First-principles data

Compound & Method & Remark & Allen–Feldman thermal conductivity κAF at 300 K [W m-1 K-1] & Heat diffusivity at 300 K [mm²/s] \\
\hline
amorphous SiON (38 at.% Si, 34.1 at.% O and 27.9 at.% N) & r²SCAN+rVV10 & a learned potential made the glass; this method failed its lab check; its conductivities tend to be low & 1.07 & 0.572 \\
amorphous zinc gallium oxide (Ga/(Zn+Ga) = 0.46) & r²SCAN+rVV10 & a learned potential made the glass; this method failed its lab check; its conductivities tend to be low & 0.772 & 0.295 \\
amorphous tin aluminum oxide (Al/(Sn+Al) = 0.4) & r²SCAN+rVV10 & a learned potential made the glass; this method failed its lab check; its conductivities tend to be low & 0.893 & 0.356 \\
amorphous IZO (Zn:In = 78:22) & r²SCAN+rVV10 & a learned potential made the glass; this method failed its lab check; its conductivities tend to be low & 0.755 & 0.285 \\
amorphous Si0.263C0.442N0.295:H (5 at.% H, ρ = 2.903 g/cm³) & r²SCAN+rVV10 & a learned potential made the glass; the alloy has partly unmixed; this method failed its lab check; its conductivities tend to be low & 1.45 & 0.698 \\
amorphous Ge-doped TeO2 (10 cation % Ge) & r²SCAN+rVV10 & a learned potential made the glass; this method failed its lab check; its conductivities tend to be low & 0.516 & 0.246 \\
amorphous IGZO (Zn:In:Ga = 43:30:27) & r²SCAN+rVV10 & a learned potential made the glass; this method failed its lab check; its conductivities tend to be low & 0.796 & 0.302 \\
amorphous S-Ge-Te (26 at.% Ge and 16 at.% Te, balance S) & r²SCAN+rVV10 & a learned potential made the glass; this method failed its lab check; its conductivities tend to be low & 0.170 & 0.134 \\
amorphous Se-Sb-Si (27 at.% Sb and 19 at.% Si, balance Se) & r²SCAN+rVV10 & a learned potential made the glass; this method failed its lab check; its conductivities tend to be low & 0.126 & 0.103 \\
amorphous Te-Ge-Ag (24 at.% Ge and 9 at.% Ag, balance Te) & r²SCAN+rVV10 & a learned potential made the glass; this method failed its lab check; its conductivities tend to be low & 0.149 & 0.118 \\
amorphous Si73H27 at 1.958 g/cm³ & r²SCAN+rVV10 & a learned potential made the glass; this method failed its lab check; its conductivities tend to be low & 0.513 & 0.318 \\
amorphous SiZrLaON (23.7 at.% Si, 6.8 at.% Zr, 5.4 at.% La, 53.8 at.% O and 10.2 at.% N) & r²SCAN+rVV10 & a learned potential made the glass; this method failed its lab check; its conductivities tend to be low & 0.744 & 0.375 \\
amorphous B0.333C0.667:H (10 at.% H, ρ = 1.807 g/cm³) & r²SCAN+rVV10 & a learned potential made the glass; this method failed its lab check; its conductivities tend to be low & 1.36 & 0.782 \\
amorphous Hf30Nb27Ti23La20 oxide & r²SCAN+rVV10 & a learned potential made the glass; this method failed its lab check; its conductivities tend to be low & 0.780 & 0.332 \\
amorphous Se-Ge-Te-P (10 at.% Ge, 7 at.% Te and 5 at.% P, balance Se) & r²SCAN+rVV10 & a learned potential made the glass; this method failed its lab check; its conductivities tend to be low & 0.127 & 0.0997 \\
amorphous Si0.684N0.316:H (21 at.% H, ρ = 2.555 g/cm³) & r²SCAN+rVV10 & a learned potential made the glass; this method failed its lab check; its conductivities tend to be low & 0.799 & 0.403 \\
amorphous aluminum zirconium oxide (Al0.79Zr0.21O1.605) & r²SCAN+rVV10 & a learned potential made the glass; this method failed its lab check; its conductivities tend to be low & 1.32 & 0.525 \\
amorphous SiCaON (36.2 at.% Si, 4.5 at.% Ca, 24.3 at.% O and 35 at.% N) & r²SCAN+rVV10 & a learned potential made the glass; this method failed its lab check; its conductivities tend to be low & 1.11 & 0.554 \\
amorphous Ge-Se-Sb (32 at.% Se and 25 at.% Sb, balance Ge) & r²SCAN+rVV10 & a learned potential made the glass; this method failed its lab check; its conductivities tend to be low & 0.189 & 0.131 \\
amorphous aluminum lanthanum boron silicon oxide (La/(Al+La+B+Si) = 0.24, B/(Al+La+B+Si) = 0.16, Si/(Al+La+B+Si) = 0.14) & r²SCAN+rVV10 & a learned potential made the glass; this method failed its lab check; its conductivities tend to be low & 0.802 & 0.378 \\
amorphous titanium lanthanum oxide (La/(Ti+La) = 0.41) & r²SCAN+rVV10 & a learned potential made the glass; this method failed its lab check; its conductivities tend to be low & 0.823 & 0.349 \\
amorphous hafnium titanium magnesium oxide (Ti/(Hf+Ti+Mg) = 0.23, Mg/(Hf+Ti+Mg) = 0.2) & r²SCAN+rVV10 & a learned potential made the glass; this method failed its lab check; its conductivities tend to be low & 0.869 & 0.336 \\
amorphous titanium germanium hafnium lanthanum oxide (Ge/(Ti+Ge+Hf+La) = 0.31, Hf/(Ti+Ge+Hf+La) = 0.26, La/(Ti+Ge+Hf+La) = 0.07) & r²SCAN+rVV10 & a learned potential made the glass; this method failed its lab check; its conductivities tend to be low & 0.774 & 0.325 \\
amorphous Se-Ge-Si-As (17 at.% Ge, 15 at.% Si and 8 at.% As, balance Se) & r²SCAN+rVV10 & a learned potential made the glass; this method failed its lab check; its conductivities tend to be low & 0.156 & 0.122 \\